First-principles data

* tetragonal Sr$_{2}$CuO$_{2}$I$_{2}$ (I4/mmm): r2SCAN+rVV10 single-axis rms displacement u$_{rms}$ (Sr, 298 K) 0.092 Å, single-axis rms displacement u$_{rms}$ (Cu, 298 K) 0.085 Å, single-axis rms displacement u$_{rms}$ (O, 298 K) 0.094 Å, single-axis rms displacement u$_{rms}$ (I, 298 K) 0.108 Å
* tetragonal La$_{2}$Cu$_{2}$O$_{2}$TeS (P4mm): DFT (r2SCAN) single-axis rms displacement u$_{rms}$ (La, 298 K) 0.078 Å, single-axis rms displacement u$_{rms}$ (Cu, 298 K) 0.158 Å, single-axis rms displacement u$_{rms}$ (O, 298 K) 0.086 Å, single-axis rms displacement u$_{rms}$ (Te, 298 K) 0.100 Å, single-axis rms displacement u$_{rms}$ (S, 298 K) 0.110 Å
* K2NiF4-type Ca$_{2}$SiO$_{4}$ (I4/mmm): DFT (r2SCAN) single-axis rms displacement u$_{rms}$ (Ca, 298 K) 0.068 Å, single-axis rms displacement u$_{rms}$ (Si, 298 K) 0.053 Å, single-axis rms displacement u$_{rms}$ (O, 298 K) 0.071 Å
* orthorhombic Ho(SeO$_{3}$)Cl (Pnma): DFT (r2SCAN) single-axis rms displacement u$_{rms}$ (Ho, 298 K) 0.087 Å, single-axis rms displacement u$_{rms}$ (Se, 298 K) 0.097 Å, single-axis rms displacement u$_{rms}$ (Cl, 298 K) 0.146 Å, single-axis rms displacement u$_{rms}$ (O, 298 K) 0.123 Å